Computed values

* monoclinic TiGeTe<sub>6</sub> (space group C2/m), N<sub>Te</sub>, 4i site at (0.37, 0, 0.54), under the growth conditions most favorable for the defect: r²SCAN+rVV10 with HSE06 band edges defect formation energy of the 0 charge state for E<sub>F</sub> at the valence band edge 2.82 eV, defect formation energy of the -1 charge state for E<sub>F</sub> at the valence band edge 2.83 eV